Computed values

## Hf2Nb3Ir3 [P6_3/mcm]
r2SCAN results
volume of the conventional unit cell (16 atoms): 285.3 Å³

## wurtzite indium arsenide
LDA results
cell volume V: 110.5 Å³
number of atoms in the cell: 4

## Al3PAs2 [P3m1]
PBE results
cell volume V (12 atoms): 272.0 Å³

## MgRh2Zn [Fm-3m]
r2SCAN results
volume of the unit cell: 223.0 Å³
number of formula units Z: 4
volume per atom: 13.93 Å³

## lead metastannate [Fd-3m]
r2SCAN results
conventional cell volume (80 atoms): 1198 Å³

## Ag4Hg2Sn2Se3STe4 [Cm]
PET-OMAD-S (machine-learned potential) results
unit cell volume: 946.3 Å³
number of formula units Z: 2

## GaB2N2P [I-4m2]
PBEsol results
unit cell volume: 114.6 Å³
number of formula units Z: 2

## LaO2 [C2/m]
PBEsol results
unit cell volume: 181.1 Å³
number of formula units Z: 4
volume per atom: 15.09 Å³

## Cd3Mn3Se4Te2 [P3m1]
MACE-MPA-0 (machine-learned potential) results
remark: not the ground state
unit-cell volume: 364.5 Å³
number of atoms in the cell: 12

## K4YNp3O12 [C2/m]
r²SCAN+U results
conventional cell volume (Z = 2): 622.8 Å³

## Sc6PtTe2 [P-62m]
PBEsol results
unit cell volume (9 atoms): 193.1 Å³

## Ru3Si [Fm-3m]
r2SCAN results
unit-cell volume (Z = 4): 216.6 Å³
volume per atom: 13.54 Å³